Computed values

compound	symmetry	method	result
Co3SeS5	P21	r2SCAN meta-GGA	unit cell volume 264.8 Å³; number of formula units Z 2; volume per atom 14.71 Å³
Sc2SiTe	I41/amd, #141	r2SCAN+rVV10	unit cell volume 367.4 Å³; number of atoms in the cell 16; volume per atom 22.96 Å³
WMn2	P63/mmc	r2SCAN meta-GGA	unit cell volume (12 atoms) 157.9 Å³; volume per atom 13.16 Å³
Y4Ir3Pd	P4/mmm, #123	PET-OMat-S (machine-learned potential)	unit cell volume 164.1 Å³; number of atoms in the cell 8
PtCu2	P-62m, #189	DFT (PBEsol)	unit cell volume (9 atoms) 117.6 Å³
Ti2WIn	P4/mmm	optB86b-vdW	unit cell volume (4 atoms) 69.02 Å³
InSbS4	P2/m, #10	vdW-DF3-opt2	unit cell volume (6 atoms) 135.7 Å³
WF3	C2/m, #12	r2SCAN+rVV10	unit cell volume (16 atoms) 185.3 Å³; volume per atom 11.58 Å³